DFT results

DFT (PBE) run on orthorhombic TiMoIrAg (space group Pmm2) finished: cell volume V (4 atoms) = 62.89 Å³, volume per atom = 15.72 Å³